DFT results

tetragonal Pd2 Pt1 in No. 139 by EAM (force field) → unit cell volume 88.10 Å³, number of atoms in the cell 6, volume per atom 14.68 Å³
trigonal Al1 In1 N1 Sb1 in No. 156 by PBEsol → unit cell volume 85.46 Å³, number of atoms in the cell 4
tetragonal O4 Si1 Sn1 in No. 82 by SevenNet-0 (machine-learned potential) → unit cell volume 228.1 Å³, number of formula units Z 2, volume per atom 19.01 Å³
trigonal Ag1 Cl6 Na1 Rh1 in No. 163 by r²SCAN → unit cell volume 406.6 Å³, number of formula units Z 2, volume per atom 22.59 Å³
trigonal S1 Se2 Te1 Zr2 in No. 156 by LDA → conventional cell volume (6 atoms) 142.3 Å³
monoclinic La1 O5 Pd2 Y1 in No. 6 by r2SCAN+D3(BJ)-ATM → conventional cell volume 237.3 Å³, number of atoms in the cell 18
tetragonal Al2 B1 Ga1 N4 in No. 82 by PBEsol → cell volume V 150.0 Å³, number of atoms in the cell 16, volume per atom 9.375 Å³
Mn2HfSe4 in C2/c by r2SCAN+rVV10 → cell volume 622.2 Å³, number of formula units Z 4